Computed values

r²SCAN shifted to the HSE06 gap predicts that cubic zirconium vanadate (Pa-3) has a threshold energy for direct absorption of 10 per micrometer of 4.40 eV, a direct-transition absorption coefficient α(589 nm) of 0.00 per μm and a theoretical maximum power conversion efficiency of a 0.5 μm thick solar cell from direct absorption of 0.0 %.
r²SCAN+U shifted to the HSE06 gap gives K2ZnCoF6 (Fm-3m) a threshold energy for direct absorption of 10 per micrometer of 7.41 eV, a direct-transition absorption coefficient α(589 nm) of 0.00 per μm and a theoretical maximum power conversion efficiency of a 0.5 μm thick solar cell from direct absorption of 0.0 %.
r²SCAN shifted to the HSE06 gap gives B2 rubidium fluoride a threshold energy for direct absorption of 10 per micrometer of 9.50 eV, a direct-transition absorption coefficient α(589 nm) of 0.00 per μm and a theoretical maximum power conversion efficiency of a 0.5 μm thick solar cell from direct absorption of 0.0 %.
r²SCAN+U shifted to the HSE06 gap gives Li₃O₈Ti₃V (C2/m) a threshold energy for direct absorption of 10 per micrometer of 1.61 eV, a direct-transition absorption coefficient α(589 nm) of 29 per μm and a theoretical maximum power conversion efficiency of a 0.5 μm thick solar cell from direct absorption of 29.8 %.
r²SCAN+rVV10 shifted to the HSE06 gap predicts that potassium μ-oxo-bis(pentachlororuthenate(IV)) (I4/mmm) has a threshold energy for direct absorption of 10 per micrometer of 1.89 eV and a theoretical maximum power conversion efficiency of a 0.5 μm thick solar cell from direct absorption of 20.0 %.
r²SCAN+U+rVV10 shifted to the HSE06 gap predicts that Rb2FeSnCl6 (Immm) has a threshold energy for direct absorption of 10 per micrometer of 3.71 eV, a direct-transition absorption coefficient α(589 nm) of 0.00 per μm and a theoretical maximum power conversion efficiency of a 0.5 μm thick solar cell from direct absorption of 2.1 %.
r²SCAN+U shifted to the HSE06 gap predicts that Mn₃O₁₂Si₃V₂ (P-1) has a threshold energy for direct absorption of 10 per micrometer of 6.74 eV, a direct-transition absorption coefficient α(589 nm) of 0.00 per μm and a theoretical maximum power conversion efficiency of a 0.5 μm thick solar cell from direct absorption of 2.5 %.
r²SCAN+rVV10 shifted to the HSE06 gap gives AsCs₃O₃ (P2₁3) a threshold energy for direct absorption of 10 per micrometer of 4.53 eV, a direct-transition absorption coefficient α(589 nm) of 0.00 per μm and a theoretical maximum power conversion efficiency of a 0.5 μm thick solar cell from direct absorption of 0.0 %.
r²SCAN shifted to the HSE06 gap gives Ba2HfZrO6 (Fm-3m) a threshold energy for direct absorption of 10 per micrometer of 5.72 eV, a direct-transition absorption coefficient α(589 nm) of 0.00 per μm and a theoretical maximum power conversion efficiency of a 0.5 μm thick solar cell from direct absorption of 0.0 %.
r²SCAN+rVV10 shifted to the HSE06 gap predicts that C₉H₁₁N₃S₂ (P-1) has a threshold energy for direct absorption of 10 per micrometer of 3.36 eV, a direct-transition absorption coefficient α(589 nm) of 0.00 per μm and a theoretical maximum power conversion efficiency of a 0.5 μm thick solar cell from direct absorption of 2.5 %.
r²SCAN+rVV10 shifted to the HSE06 gap predicts that Ag2NCl3 (C2/m) has a threshold energy for direct absorption of 10 per micrometer of 0.71 eV, a direct-transition absorption coefficient α(589 nm) of 29 per μm and a theoretical maximum power conversion efficiency of a 0.5 μm thick solar cell from direct absorption of 10.9 %.
r²SCAN shifted to the HSE06 gap gives BiO₆PaRb₂ (Fm-3m) a threshold energy for direct absorption of 10 per micrometer of 3.45 eV, a direct-transition absorption coefficient α(589 nm) of 0.00 per μm and a theoretical maximum power conversion efficiency of a 0.5 μm thick solar cell from direct absorption of 2.8 %.
r²SCAN shifted to the HSE06 gap gives Cs₃F₆Tb (Fm-3m) a threshold energy for direct absorption of 10 per micrometer of 9.13 eV, a direct-transition absorption coefficient α(589 nm) of 0.00 per μm and a theoretical maximum power conversion efficiency of a 0.5 μm thick solar cell from direct absorption of 0.0 %.
r²SCAN+rVV10 shifted to the HSE06 gap gives C₂₀H₁₈Fe₃N₄O₁₈ (P-1) a threshold energy for direct absorption of 10 per micrometer of 1.89 eV and a theoretical maximum power conversion efficiency of a 0.5 μm thick solar cell from direct absorption of 25.6 %.
r²SCAN shifted to the HSE06 gap gives praseodymium zirconate pyrochlore a threshold energy for direct absorption of 10 per micrometer of 6.41 eV, a direct-transition absorption coefficient α(589 nm) of 0.00 per μm and a theoretical maximum power conversion efficiency of a 0.5 μm thick solar cell from direct absorption of 0.0 %.
r²SCAN shifted to the HSE06 gap gives AgFrH₂ (Fd-3m) a threshold energy for direct absorption of 10 per micrometer of 3.89 eV, a direct-transition absorption coefficient α(589 nm) of 0.00 per μm and a theoretical maximum power conversion efficiency of a 0.5 μm thick solar cell from direct absorption of 1.5 %.
r²SCAN shifted to the HSE06 gap gives FrAlO2 (Fd-3m) a threshold energy for direct absorption of 10 per micrometer of 7.05 eV, a direct-transition absorption coefficient α(589 nm) of 0.00 per μm and a theoretical maximum power conversion efficiency of a 0.5 μm thick solar cell from direct absorption of 0.0 %.
r²SCAN shifted to the HSE06 gap gives IrMgO₆Sr₃ (R-3c) a threshold energy for direct absorption of 10 per micrometer of 1.68 eV and a theoretical maximum power conversion efficiency of a 0.5 μm thick solar cell from direct absorption of 20.1 %.
r²SCAN+rVV10 shifted to the HSE06 gap gives AgI₆Rb₂Sc (Fm-3m) a threshold energy for direct absorption of 10 per micrometer of 3.25 eV, a direct-transition absorption coefficient α(589 nm) of 0.00 per μm and a theoretical maximum power conversion efficiency of a 0.5 μm thick solar cell from direct absorption of 2.9 %.
r²SCAN shifted to the HSE06 gap gives fluorite neptunium dioxide a threshold energy for direct absorption of 10 per micrometer of 3.04 eV, a direct-transition absorption coefficient α(589 nm) of 0.00 per μm and a theoretical maximum power conversion efficiency of a 0.5 μm thick solar cell from direct absorption of 4.0 %.